Simulation summary

TiRu2IrCo4 in C2/m, Zn substituting for Co (site 1 of 3), 1 in 16
functional: DFT-r2SCAN
remark: doubtful: the cells may be in different spin or electronic states, so their differences needn't come from the stated change
substitution energy: -3.13 eV

SrPdZnGe2 in I-4m2, Pt substituting for Pd, 1 in 5
functional: DFT-HSE06
remark: doubtful: it includes the strain energy of another functional's geometry
substitution energy: -0.10 eV

Ga$_{2}$AlAsSb$_{2}$ in Pm, #6, In on the Ga site ($\mathrm{In_{Ga}}$) (site 1 of 4), site fraction 1/8
functional: DFT (LDA)
remark: doubtful: it includes the strain energy of another functional's geometry
substitution energy: 0.37 eV

HfCuSn in I4/mmm, #139, Bi on the Sn site ($\mathrm{Bi_{Sn}}$), site fraction 1/10
functional: DFT-r2SCAN
substitution energy: 0.74 eV

LaCr$_{2}$Si$_{2}$C in P4/mmm, #123, Mn on the Cr site ($\mathrm{Mn_{Cr}}$), site fraction 1/8
functional: SevenNet-l3i5 (machine-learned potential)
substitution energy: -0.19 eV

PtCu3 in Pm-3m, Ag substituting for Pt, 1 in 8
functional: DFT-HSE06
remark: doubtful: it includes the strain energy of another functional's geometry
substitution energy: 0.74 eV

Nb$_{5}$As$_{4}$ in I4/m, #87, vanadium on the Nb site (12-fold site), site fraction 1/15
functional: DFT-PBEsol
substitution energy: 0.27 eV

enargite (Cu$_{3}$AsS$_{4}$), Pd on the As site ($\mathrm{Pd_{As}}$), site fraction 1/4
functional: DFT-r2SCAN
substitution energy: 0.48 eV

CrCoGe in P6$_{3}$/mmc, #194, As on the Ge site ($\mathrm{As_{Ge}}$), site fraction 1/12
functional: DFT-PBEsol
substitution energy: 0.01 eV

BaSrCa$_{2}$Cu in P2/m, #10, Lu on the Ba site ($\mathrm{Lu_{Ba}}$), site fraction 1/6
functional: DFT-PBEsol
substitution energy: 1.10 eV

PuPt$_{2}$Si$_{2}$ in Cmme, #67, Sb on the Si site ($\mathrm{Sb_{Si}}$) (4-fold site), site fraction 1/12
functional: DFT-r2SCAN
remark: not the ground state
substitution energy: 1.29 eV

Pb2AsI in R3m, Sn substituting for As, 1 in 7
functional: DFT-PBEsol
substitution energy: 0.68 eV